tetragonal lithium tantalum niobium oxide Li2TaNbO6 (space group P4/m) by DFT (PBEsol) => cell volume (10 atoms) 112.7 Å³, volume per atom 11.27 Å³
cubic ordered Sc0.5In0.5N (space group Fd-3m) by DFT (r2SCAN) => volume of the unit cell 768.0 Å³, number of atoms in the cell 64
wurtzite HgSe (space group P63mc) by PET-OMat-S (machine-learned potential) => unit cell volume (4 atoms) 123.5 Å³, volume per atom 30.87 Å³
Ag2TaSbO6 (space group R3) by r2SCAN+rVV10 => volume of the conventional unit cell (hexagonal axes, Z = 3) 405.3 Å³
orthorhombic zirconium iron silicide ZrFeSi (space group Pnma) by DFT (r2SCAN) => unit cell volume (Z = 4) 184.9 Å³
tetragonal Ru4Pt2NiAl7 intermetallic (space group P4mm) by DFT (r2SCAN) => cell volume 186.6 Å³, number of formula units Z 1, volume per atom 13.33 Å³
monoclinic Li2(O2)Br2 (space group C2/m) by r2SCAN+rVV10 => unit cell volume (Z = 2) 234.6 Å³
tetragonal Ta9O21(AsO4) (space group I-4) by DFT (r2SCAN) => conventional cell volume (Z = 2) 943.6 Å³, volume per atom 13.48 Å³
monoclinic Ag2Co2PtAl5 intermetallic (space group C2/m) by PET-OMat-S (machine-learned potential) => conventional cell volume (Z = 2) 283.6 Å³
tetragonal Pt2CuIn intermetallic (space group I4/mmm) by DFT (r2SCAN) => unit-cell volume 123.3 Å³, number of atoms in the cell 8
VRh5 (space group Amm2) by SevenNet-0 (machine-learned potential) => unit cell volume (12 atoms) 168.6 Å³
monoclinic GeO2 (space group C2/m) by DFT (r2SCAN) => unit cell volume (Z = 6) 175.8 Å³, volume per atom 9.768 Å³
tetragonal Cu2AuSbSe4 (space group I-42m) by PET-OMat-S (machine-learned potential) => unit cell volume (Z = 2) 395.5 Å³
orthorhombic Ba2CoGa3 intermetallic (space group Fmmm) by DFT (PBE) => cell volume V (Z = 8) 1328 Å³
tetragonal Cs2PbClBr5 (space group I4mm) by PET-OMat-S (machine-learned potential) => conventional cell volume 718.6 Å³, number of atoms in the cell 18, volume per atom 39.92 Å³
tetragonal Si (space group P43212) by vdW-DF3-opt1 => unit cell volume (12 atoms) 218.2 Å³
rhombohedral RbBiSTe (space group R3m) by vdW-DF3-opt2 => cell volume (hexagonal axes) 396.9 Å³, number of atoms in the cell 12
cubic strontium zirconium tin oxide Sr2ZrSnO6 (space group Fm-3m) by PET-OMat-S (machine-learned potential) => unit cell volume 568.1 Å³, number of atoms in the cell 40
tetragonal PbTiO3 by rev-vdW-DF2 => volume of the unit cell (5 atoms) 63.92 Å³
trigonal PdAuIn2 intermetallic (space group P-3m1) by OFR2 => unit cell volume 83.39 Å³, number of formula units Z 1, volume per atom 20.85 Å³
Ta4Co3Au2 (space group I4/mmm) by DFT (r2SCAN) => cell volume (Z = 2) 276.1 Å³
trigonal Cd2ZnS2Se (space group P3m1) by AM05 => unit cell volume (Z = 1) 146.8 Å³, volume per atom 24.47 Å³
monoclinic nickel manganese telluride Ni2MnTe3 (space group C2/m) by DFT (r2SCAN) => conventional cell volume 535.2 Å³, number of formula units Z 4, volume per atom 22.30 Å³
monoclinic Al3GaN2AsP (space group Cm) by HISS => unit-cell volume (16 atoms) 242.6 Å³